Crystal & Symmetry & System & Theory & Remark & Result \\
\hline
Li₂SrGeS₄ & #121 & Sr-on-Li antisite defect & DD-RSH-CAM & - & transition level (−/+) above E_v 3.67 eV; transition level (−/+) below E_c 0.46 eV \\
K2Zn(H2P2O7)2·2H2O & P-1 & interstitial O & r2SCAN with HSE06 band edges & - & double donor level (+/2+) above E_v 0.90 eV; double donor level (+/2+) below E_c 6.23 eV; donor level (0/+) above E_v 1.88 eV; donor level (0/+) below E_c 5.25 eV; acceptor level (−/0) above E_v 2.89 eV; acceptor level (−/0) below E_c 4.24 eV \\
YCo₃O₆ & #12 & vanadium-for-Co substitution, 4h site at (0, 0.17, 0.5) & r2SCAN with HSE06 band edges & - & double donor level (+/2+) above E_v 1.33 eV; double donor level (+/2+) below E_c 2.84 eV; donor level (0/+) above E_v 2.36 eV; donor level (0/+) below E_c 1.81 eV; acceptor level (−/0) above E_v 3.06 eV; acceptor level (−/0) below E_c 1.11 eV \\
BiRuSe & #14 & I-for-Se substitution & DD-RSH-CAM & further charges may be stable & donor level (0/+) above E_v 0.83 eV; donor level (0/+) below E_c 0.00 eV \\
Ca₄NiO₆ & #167 & Ca monovacancy, Wyckoff position 6a (0, 0, 0.25) & DFT-HSE06 & - & transition level (0/2+) above E_v 0.89 eV; transition level (0/2+) below E_c 2.15 eV; transition level (2−/0) above E_v 1.23 eV; transition level (2−/0) below E_c 1.81 eV \\
MgSiO₃ ilmenite & - & O monovacancy & DD-RSH-CAM & - & double acceptor level (2−/−) above E_v 9.29 eV; double acceptor level (2−/−) below E_c 0.92 eV \\
wurtzite-stannite Cu₂ZnSiSe₄ & - & Zn-on-Si antisite defect & r2SCAN with HSE06 band edges & further charges may be stable & acceptor level (−/0) above E_v 0.09 eV; acceptor level (−/0) below E_c 1.58 eV; double acceptor level (2−/−) above E_v 0.41 eV; double acceptor level (2−/−) below E_c 1.26 eV \\
β-MgMoO4 & C2/m & Fe on Mg's site, site 4i at 0.2 0 0.36 & DD-RSH-CAM & - & donor level (0/+) above E_v 4.48 eV; donor level (0/+) below E_c 2.71 eV; acceptor level (−/0) above E_v 6.54 eV; acceptor level (−/0) below E_c 0.65 eV \\
ordered AgInTe₁.₅S₀.₅ & #5 & Tb-for-Ag substitution & r2SCAN+rVV10 with HSE06 band edges & further charges may be stable; 4f levels left out & double donor level (+/2+) above E_v 1.02 eV; double donor level (+/2+) below E_c 0.04 eV; donor level (0/+) above E_v 1.05 eV; donor level (0/+) below E_c 0.01 eV \\
In2TiO5 & Pnma & Ni on In's site, site 4c at 0.17 0.25 0.74 & r2SCAN with HSE06 band edges & - & donor level (0/+) above E_v 1.41 eV; donor level (0/+) below E_c 2.28 eV; acceptor level (−/0) above E_v 1.75 eV; acceptor level (−/0) below E_c 1.95 eV \\
amorphous ZrSiO₄ & - & Hf-for-Zr substitution, average over sites & DFT-HSE06 & this method failed its lab check; a learned potential made the glass & donor level (0/+) above E_v 0.67 eV; donor level (0/+) below E_c 4.90 eV \\
Ra₂In₂O₅ & #46 & Ra interstitial & DFT-HSE06 & further charges may be stable & double donor level (+/2+) above E_v 1.83 eV; double donor level (+/2+) below E_c 0.06 eV; donor level (0/+) above E_v 1.87 eV; donor level (0/+) below E_c 0.01 eV \\